Calculated properties

| Crystal | Space group | System | experiment | Functional | Remark | Total (electronic + ionic) dielectric constant |
|---|---|---|---|---|---|---|
| MgTe | Fm-3m | - | MgTe (β, wurtzite, P63mc): static permittivity = 6.1 | r2SCAN and r2SCAN+rVV10 | - | 21.6 |
| BiMgIrO₆ | P-31c | - | - | r2SCAN and PBEsol+U | - | 58.7 |
| CsLiSnF6 | P312 | - | - | PBEsol | - | 5.5 |
| Mg₂HgZnS₄ | P3m1 | at 2 GPa | - | PBEsol | doubtful | 9.3 |
| BeZn₂CdSeTe₃ | Pm | at 2 GPa | - | PBEsol | doubtful | 10.6 |
| CdSnO3 | P21/m | -2.25% uniaxial strain along [010], other dimensions held | - | PBEsol | doubtful | 10.2 |
| cubic ZrO₂ | - | - | static permittivity = 29.3 (cubic) | PBEsol | - | 40.3 |